compound, space group, system, functional, r2SCAN phonon-limited temperature coefficient of resistivity α at room temperature with any correction for spin-orbit coupling [% per K]
intermetallic Y5Ag2Bi, No. 140, -, "Ziman's formula (on r2SCAN's electron-phonon coupling, with PBEsol's spin-orbit correction)", 0.344
intermetallic Ta3Mo4Re, No. 123, spin-orbit: if heavy, "Ziman's formula (on r2SCAN's electron-phonon coupling, with PBEsol's spin-orbit correction)", 0.376
magnesium hafnium hydride MgHfH4, No. 166, spin-orbit: if heavy, "Ziman's formula (on r2SCAN's electron-phonon coupling, with PBEsol's spin-orbit correction)", 0.426